barium monogermanide [Cmcm], electrons in the conduction band by HSE06 + SOC → (PF/τ)_max (300 K) 2.3 ×10¹⁰ W/(m K² s), (PF/τ)_max (600 K) 10 ×10¹⁰ W/(m K² s), (PF/τ)_max (900 K) 20 ×10¹⁰ W/(m K² s)
CaGaN [P4/nmm], electrons in the conduction band by HSE06 + SOC → (PF/τ)_max (300 K) 0.81 ×10¹⁰ W/(m K² s), (PF/τ)_max (600 K) 2.6 ×10¹⁰ W/(m K² s), (PF/τ)_max (900 K) 6.0 ×10¹⁰ W/(m K² s)
Ba3SnO4 [Pmn2_1], electrons in the conduction band by HSE06 + SOC → (PF/τ)_max (300 K) 11 ×10¹⁰ W/(m K² s), (PF/τ)_max (600 K) 29 ×10¹⁰ W/(m K² s), (PF/τ)_max (900 K) 45 ×10¹⁰ W/(m K² s)
Ba2ScTaS6 [P2_1/c], electrons in the conduction band by HSE06 + SOC → (PF/τ)_max (300 K) 25 ×10¹⁰ W/(m K² s), (PF/τ)_max (600 K) 52 ×10¹⁰ W/(m K² s), (PF/τ)_max (900 K) 75 ×10¹⁰ W/(m K² s)
CdGaSbS [R3m], holes by r2SCAN + SOC (remark: The undoped crystal's own electrons and holes change the coefficient by 10 μV/K or more up to 10¹⁸ per cm³ at 600 K and up to 10¹⁹ at 900 K, and the second set's often at heavier doping and lower temperature too. Those values hang on the gap, and on giving electrons and holes the same relaxation time. r2SCAN usually makes a gap too narrow. HSE06 gives these bands a gap of 0.68 eV) → peak relaxation-time-normalized power factor at 600 K with S at least 100 μV K⁻¹ in absolute value 9.3 ×10¹⁰ W/(m K² s), peak relaxation-time-normalized power factor at 900 K with S at least 100 μV K⁻¹ in absolute value 18 ×10¹⁰ W/(m K² s)
calcium hexafluoroarsenate [P-4m2], holes by r2SCAN + SOC (remark: The holes are so heavy that they may hop rather than move in bands, which the calculation assumes) → (PF/τ)_max (300 K) 15 ×10¹⁰ W/(m K² s), (PF/τ)_max (600 K) 20 ×10¹⁰ W/(m K² s), (PF/τ)_max (900 K) 21 ×10¹⁰ W/(m K² s)
Sb4Se3S3 [Pmc21], electrons by HSE06 + SOC → (PF/τ)_max (300 K) 11 ×10¹⁰ W/(m K² s), (PF/τ)_max (600 K) 21 ×10¹⁰ W/(m K² s), (PF/τ)_max (900 K) 27 ×10¹⁰ W/(m K² s)
Sb2SeS2 [C2/m], holes by HSE06 + SOC → (PF/τ)_max (300 K) 7.5 ×10¹⁰ W/(m K² s), (PF/τ)_max (600 K) 20 ×10¹⁰ W/(m K² s), (PF/τ)_max (900 K) 33 ×10¹⁰ W/(m K² s)
Cs2LiPO4 [Cmc2_1], electrons in the conduction band by HSE06 + SOC → (PF/τ)_max (300 K) 2.8 ×10¹⁰ W/(m K² s), (PF/τ)_max (600 K) 7.5 ×10¹⁰ W/(m K² s), (PF/τ)_max (900 K) 13 ×10¹⁰ W/(m K² s)
Ca6ZrO8 [Fm-3m], holes by r2SCAN + SOC (remark: The holes are so heavy that they may hop rather than move in bands, which the calculation assumes) → (PF/τ)_max (300 K) 24 ×10¹⁰ W/(m K² s), (PF/τ)_max (600 K) 32 ×10¹⁰ W/(m K² s), (PF/τ)_max (900 K) 36 ×10¹⁰ W/(m K² s)
Pb3GeO5 [P2_1], electrons in the conduction band by HSE06 + SOC → (PF/τ)_max (300 K) 4.8 ×10¹⁰ W/(m K² s), (PF/τ)_max (600 K) 13 ×10¹⁰ W/(m K² s), (PF/τ)_max (900 K) 22 ×10¹⁰ W/(m K² s)
Ag2TeS [Cmc21], electrons by HSE06 + SOC → (PF/τ)_max (300 K) 6.4 ×10¹⁰ W/(m K² s), (PF/τ)_max (600 K) 21 ×10¹⁰ W/(m K² s), (PF/τ)_max (900 K) 36 ×10¹⁰ W/(m K² s)
Mg6Bi2AsN [Fm-3m], holes by HSE06 + SOC → (PF/τ)_max (300 K) 12 ×10¹⁰ W/(m K² s), (PF/τ)_max (600 K) 32 ×10¹⁰ W/(m K² s), (PF/τ)_max (900 K) 49 ×10¹⁰ W/(m K² s)
potassium strontium carbonate fluoride [P-6m2], holes by HSE06 + SOC → (PF/τ)_max (300 K) 12 ×10¹⁰ W/(m K² s), (PF/τ)_max (600 K) 21 ×10¹⁰ W/(m K² s), (PF/τ)_max (900 K) 26 ×10¹⁰ W/(m K² s)
α-tantalum hemicarbide, electrons in the conduction band by r2SCAN + SOC (remark: The undoped crystal's own electrons and holes change the coefficient by 10 μV/K or more up to 10²¹ per cm³ at 300 K, up to 10²¹ at 600 K and up to 10²¹ at 900 K, and the second set's often at heavier doping and lower temperature too. Those values hang on the overlap, and on giving electrons and holes the same relaxation time. r2SCAN can close a real gap. HSE06 gives these bands no gap) → (PF/τ)_max (300 K) 13 ×10¹⁰ W/(m K² s), (PF/τ)_max (600 K) 49 ×10¹⁰ W/(m K² s), (PF/τ)_max (900 K) 95 ×10¹⁰ W/(m K² s)
yttrium fluoride [P6_3/m], holes by HSE06 + SOC → (PF/τ)_max (300 K) 12 ×10¹⁰ W/(m K² s), (PF/τ)_max (600 K) 18 ×10¹⁰ W/(m K² s), (PF/τ)_max (900 K) 21 ×10¹⁰ W/(m K² s)
Ca2SeS [P4/nmm], holes by r2SCAN + SOC → (PF/τ)_max (300 K) 5.1 ×10¹⁰ W/(m K² s), (PF/τ)_max (600 K) 13 ×10¹⁰ W/(m K² s), (PF/τ)_max (900 K) 23 ×10¹⁰ W/(m K² s)
CuAlZrS4 [Imma], electrons in the conduction band by HSE06 + SOC → peak relaxation-time-normalized power factor at 300 K with S at least 100 μV K⁻¹ in absolute value 2.5 ×10¹⁰ W/(m K² s), peak relaxation-time-normalized power factor at 600 K with S at least 100 μV K⁻¹ in absolute value 8.9 ×10¹⁰ W/(m K² s), peak relaxation-time-normalized power factor at 900 K with S at least 100 μV K⁻¹ in absolute value 20 ×10¹⁰ W/(m K² s)
ZnInAlTe3Se [P1], holes by HSE06 + SOC → peak relaxation-time-normalized power factor at 300 K with S at least 100 μV K⁻¹ in absolute value 3.8 ×10¹⁰ W/(m K² s), peak relaxation-time-normalized power factor at 600 K with S at least 100 μV K⁻¹ in absolute value 30 ×10¹⁰ W/(m K² s)
rubidium tetrachlorogallate [Pnma], holes by r2SCAN + SOC (remark: The holes are so heavy that they may hop rather than move in bands, which the calculation assumes) → (PF/τ)_max (300 K) 8.5 ×10¹⁰ W/(m K² s), (PF/τ)_max (600 K) 10 ×10¹⁰ W/(m K² s), (PF/τ)_max (900 K) 10 ×10¹⁰ W/(m K² s)
wurtzite aluminum antimonide [P6_3mc], holes by r2SCAN + SOC (remark: The undoped crystal's own electrons and holes change the coefficient by 10 μV/K or more up to 10¹⁸ per cm³ at 900 K, and the second set's often at heavier doping and lower temperature too. Those values hang on the gap, and on giving electrons and holes the same relaxation time. r2SCAN usually makes a gap too narrow. HSE06 gives these bands a gap of 1.42 eV) → (PF/τ)_max (300 K) 3.9 ×10¹⁰ W/(m K² s), (PF/τ)_max (600 K) 12 ×10¹⁰ W/(m K² s), (PF/τ)_max (900 K) 23 ×10¹⁰ W/(m K² s)
calcium peroxide [C2/c], electrons in the conduction band by HSE06 + SOC → (PF/τ)_max (300 K) 91 ×10¹⁰ W/(m K² s), (PF/τ)_max (600 K) 150 ×10¹⁰ W/(m K² s), (PF/τ)_max (900 K) 180 ×10¹⁰ W/(m K² s)
Ca4Ni3C5 [C2/m], electrons in the conduction band by HSE06 + SOC → (PF/τ)_max (300 K) 0.90 ×10¹⁰ W/(m K² s), (PF/τ)_max (600 K) 3.2 ×10¹⁰ W/(m K² s), (PF/τ)_max (900 K) 6.4 ×10¹⁰ W/(m K² s)
Ca2Ga2O5 [Ima2], electrons by HSE06 + SOC → (PF/τ)_max (300 K) 2.4 ×10¹⁰ W/(m K² s), (PF/τ)_max (600 K) 6.6 ×10¹⁰ W/(m K² s), (PF/τ)_max (900 K) 12 ×10¹⁰ W/(m K² s)
CsZn2(BO3)Cl2 [R32], electrons in the conduction band by r2SCAN + SOC → (PF/τ)_max (300 K) 2.9 ×10¹⁰ W/(m K² s), (PF/τ)_max (600 K) 7.8 ×10¹⁰ W/(m K² s), (PF/τ)_max (900 K) 13 ×10¹⁰ W/(m K² s)
β-magnesium orthosilicate, electrons in the conduction band by r2SCAN + SOC → (PF/τ)_max (300 K) 2.7 ×10¹⁰ W/(m K² s), (PF/τ)_max (600 K) 7.4 ×10¹⁰ W/(m K² s), (PF/τ)_max (900 K) 13 ×10¹⁰ W/(m K² s)
VSbO5 [C2/c], electrons in the conduction band by HSE06 + SOC → (PF/τ)_max (300 K) 4.8 ×10¹⁰ W/(m K² s), (PF/τ)_max (600 K) 13 ×10¹⁰ W/(m K² s), (PF/τ)_max (900 K) 22 ×10¹⁰ W/(m K² s)
TlBe2F5 [C2/c], holes by r2SCAN + SOC → (PF/τ)_max (300 K) 25 ×10¹⁰ W/(m K² s), (PF/τ)_max (600 K) 36 ×10¹⁰ W/(m K² s), (PF/τ)_max (900 K) 40 ×10¹⁰ W/(m K² s)
potassium yttrium tungstate [C2/c], holes by HSE06 + SOC (remark: The holes are so heavy that they may hop rather than move in bands, which the calculation assumes) → (PF/τ)_max (300 K) 12 ×10¹⁰ W/(m K² s), (PF/τ)_max (600 K) 15 ×10¹⁰ W/(m K² s), (PF/τ)_max (900 K) 16 ×10¹⁰ W/(m K² s)
In3AsSe3 [Pmn2_1], electrons in the conduction band by r2SCAN + SOC (remark: The undoped crystal's own electrons and holes change the coefficient by 10 μV/K or more up to 10¹⁸ per cm³ at 900 K, and the second set's often at heavier doping and lower temperature too. Those values hang on the gap, and on giving electrons and holes the same relaxation time. r2SCAN usually makes a gap too narrow. HSE06 gives these bands a gap of 1.01 eV) → (PF/τ)_max (300 K) 1.3 ×10¹⁰ W/(m K² s), (PF/τ)_max (600 K) 3.5 ×10¹⁰ W/(m K² s), (PF/τ)_max (900 K) 6.2 ×10¹⁰ W/(m K² s)
Y3ONS2 [C2/m], electrons in the conduction band by HSE06 + SOC → (PF/τ)_max (300 K) 9.0 ×10¹⁰ W/(m K² s), (PF/τ)_max (600 K) 18 ×10¹⁰ W/(m K² s), (PF/τ)_max (900 K) 28 ×10¹⁰ W/(m K² s)
Sr2FeH6 [Fm-3m], holes by HSE06 + SOC (remark: The holes are so heavy that they may hop rather than move in bands, which the calculation assumes) → (PF/τ)_max (300 K) 3.0 ×10¹⁰ W/(m K² s), (PF/τ)_max (600 K) 4.3 ×10¹⁰ W/(m K² s), (PF/τ)_max (900 K) 4.8 ×10¹⁰ W/(m K² s)